Simulation summary

Al17H3P18 in R3m, no. 160 | r²SCAN | energy relative to competing phases 29 meV/atom
H6SrTa2 in Cc, no. 9 | r²SCAN | energy relative to competing phases 28 meV/atom | electronic density of states at the Fermi level N(EF) 0.30 per eV per atom
(NH4)2Rb3Al4TaF22 in P1 | HSE | energy relative to competing phases 24 meV/atom
PtSe in P4_2/m, no. 84 | r²SCAN (remark: with spin-orbit coupling) | energy relative to competing phases 34 meV/atom